Calculated properties

Task: estimate the DFT-r2SCAN result for Ti2Pt9Au (space group P4/mmm).
Answer: electrons per atom (filled shells, Ti 3d) 2.7, band centre from the Fermi level (filled shells, Ti 3d) -3.11 eV, electrons per atom (filled shells, Pt 5d) 8.9, band centre from the Fermi level (filled shells, Pt 5d) -3.60 eV, electrons per atom (filled shells, Au 5d) 9.7 and band centre from the Fermi level (filled shells, Au 5d) -4.35 eV

Q: What does r²SCAN+U give for Ni₃Mo₂O₈(TeO₃) (space group C2/m)?
A: The electrons per atom (filled shells, Ni 3d) is 8.2, the band centre from the valence band top (filled shells, Ni 3d) is -2.49 eV, the electrons per atom (filled shells, Mo 4d) is 3.3, the band centre from the valence band top (filled shells, Mo 4d) is -4.54 eV, the electrons per atom (filled shells, Te 5s) is 1.3 and the band centre from the valence band top (filled shells, Te 5s) is -8.17 eV.